formula & symmetry & method & intrinsic electrical conductivity divided by the relaxation time at 900 K [×10¹⁸ per Ω m s] \\
\hline
In4P6N12S & Cm & HSE06+SOC & 0.00064 \\